Calculated properties

Crystal; Space group; System; Method; Remark; Result
dimanganese nitride; P6_3/mmc; +3.6% (0001) biaxial strain, out-of-plane dimension fixed; MACE-MPA-0 (machine-learned potential); -; "strain energy 26.53 meV per atom; average in-plane stress (tensile positive) 11.94 GPa"
GaAlP2; P3m1; [1-100]–[0001] shear strain: +1.2%; GFN1-xTB (tight binding); -; "strain energy 0.301 meV per atom; τ 0.373 GPa"
Sr2Ni6Sn; C2/m; uniaxial [100] strain of +1%; SevenNet-l3i5 (machine-learned potential); -; "strain energy 0.277 meV per atom; σ (uniaxial, tension positive) 0.497 GPa"
Pu2O2S; P-3m1; +1.6% uniaxial strain along [0001]; MACE-MPA-0 (machine-learned potential); -; "strain energy 2.051 meV per atom; σ (uniaxial, tension positive) 2.392 GPa"
FeCoNi2; Pmm2; [001]–[100] shear strain: +0.75%; MACE-MPA-0 (machine-learned potential); -; "strain energy 0.256 meV per atom; τ 0.977 GPa"
HfAl2F8; C2/m; under biaxial strain of -1% in the (010) plane; SevenNet-0 (machine-learned potential); -; "strain energy 1.187 meV per atom; average in-plane stress (tensile positive) -1.393 GPa"
cubic BAs; F-43m; +3.6% shear strain between [110] and [001]; GFN1-xTB (tight binding); -; "strain energy 8.125 meV per atom; τ 5.541 GPa"
dibismuth tetroxide; C2/c; +3% (100) biaxial strain, out-of-plane dimension fixed; DFT (PBEsol); doubtful: two programs disagree under PBEsol; strain energy 15.32 meV per atom
beta-gallium sesquioxide; -; under biaxial strain of -1.5% in the (010) plane; PET-OMAD-S (machine-learned potential); -; "strain energy 5.156 meV per atom; average in-plane stress (tensile positive) -5.289 GPa"
AgGaSe2O8; C2/m; -3% biaxial strain in the (001) plane; MACE-MPA-0 (machine-learned potential); -; "strain energy 10.05 meV per atom; average in-plane stress (tensile positive) -3.643 GPa"
alpha-Ta2C; P-3m1; +1.12% shear strain between [1-100] and [0001]; SevenNet-l3i5 (machine-learned potential); -; "strain energy 0.493 meV per atom; τ 0.998 GPa"
Co2Ni2Cu3; Imm2; ε = -1.5% along [001], all other strain components zero; EAM (force field); -; "strain energy 2.331 meV per atom; σ (uniaxial, tension positive) -4.541 GPa"